| Compound | Method | Remark | Result | experimental value |
|---|---|---|---|---|
| P63/mmc Ti3Al(10-10) on R-3m CuAlO2(01-12) | r2SCAN+rVV10 with HSE06 band edges | this method failed a lab check: a barrier's change between two metals on one substrate | Schottky barrier to the conduction band 1.51 eV; Schottky barrier to the valence band 1.99 eV | - |
| MgCO3 (10−14) (calcite type)/Pd (001) interface | r2SCAN+rVV10 with HSE06 band edges | - | Schottky barrier to the conduction band 3.07 eV | - |
| Fm-3m Cu(111) on P-31m CaSb2O6(11-20) | r2SCAN+rVV10 with HSE06 band edges | this method failed a lab check: a barrier's change between two metals on one substrate | Schottky barrier to the conduction band 1.42 eV; Schottky barrier to the valence band 3.39 eV | - |
| single-layer α-In2Se3 (tetrahedral In down) supported on Sc (0001) | r2SCAN+rVV10 with HSE06 band edges | the sheet didn't stay whole; this method failed a lab check: a barrier's change between two contacts, against spectra | Schottky barrier to the conduction band 0.394 eV; Schottky barrier to the valence band 1.143 eV | - |
| tetragonal Fe2B (101) on orthorhombic Cu3PSe4 (110) | r2SCAN+rVV10 with HSE06 band edges | this method failed a lab check: a barrier's change between two metals on one substrate | Schottky barrier to the conduction band 0.62 eV; Schottky barrier to the valence band 0.45 eV | - |
| Cmcm HfGe2(010) on Fm-3m CdF2(110) | r2SCAN+rVV10 with HSE06 band edges | this method failed a lab check: a barrier's change between two metals on one substrate | Schottky barrier to the conduction band -0.05 eV; Schottky barrier to the valence band 5.28 eV | - |
| V3Si/InP (110) interface | r2SCAN with HSE06 band edges | this method failed a lab check: a barrier's change between two contacts on one III–V crystal; this method failed a lab check: a barrier's change between two nitrides or other such compounds on Si or Ge | Schottky barrier to the conduction band 0.384 eV; Schottky barrier to the valence band 0.952 eV | - |
| single-layer PdSe2 supported on Pt (100) | r2SCAN+rVV10 with HSE06 band edges | the sheet didn't stay whole; this method failed a lab check: a barrier's change between two contacts, against spectra | Schottky barrier to the conduction band 1.171 eV; Schottky barrier to the valence band 1.074 eV | - |
| orthorhombic CaAg (010) on hexagonal BeO (0001)A | r2SCAN+rVV10 with HSE06 band edges | this method failed a lab check: a barrier's change between two metals on one substrate | Schottky barrier to the conduction band 3.70 eV; Schottky barrier to the valence band 5.89 eV | - |
| Fm-3m Au(110) on R-3c Al2O3(0001), fit 3 | r2SCAN+rVV10 with HSE06 band edges | this method failed a lab check: a barrier's change between two metals on one substrate | Schottky barrier to the conduction band 5.37 eV; Schottky barrier to the valence band 2.82 eV | Au on Al2O3 (amorphous): Schottky barrier for electrons = 4.1 eV (ALD film on (100) Si, not crystallized, internal photoemission) |
| orthorhombic NiSi (001) on rhombohedral MoS2 (0001) | r2SCAN+rVV10 with HSE06 band edges | this method failed a lab check: a barrier's change between two metals on one substrate | Schottky barrier to the conduction band 0.423 eV; Schottky barrier to the valence band 0.988 eV | - |
| cubic Au (111) on orthorhombic Ca2SiO4 (010) | r2SCAN+rVV10 with HSE06 band edges | this method failed a lab check: a barrier's change between two metals on one substrate | Schottky barrier to the conduction band 3.37 eV; Schottky barrier to the valence band 2.56 eV | - |
| Ta2O5 (111) (B-type pentoxide type)/V (110) interface | r2SCAN+rVV10 with HSE06 band edges | - | Schottky barrier to the conduction band 0.493 eV | - |
| cubic ScPt (110) on cubic Dy2O3 (110) | r2SCAN+rVV10 with HSE06 band edges | this method failed a lab check: a barrier's change between two metals on one substrate; 4f levels left out | Schottky barrier to the conduction band 1.27 eV; Schottky barrier to the valence band 4.22 eV | - |
| HfRh/diamond (110) interface | r2SCAN with HSE06 band edges | this method failed its lab check | Schottky barrier to the conduction band 4.35 eV; Schottky barrier to the valence band 0.95 eV | - |
| IrSn2 on diamond(110) | r2SCAN with HSE06 band edges | this method failed its lab check | Schottky barrier to the conduction band 4.08 eV; Schottky barrier to the valence band 1.22 eV | - |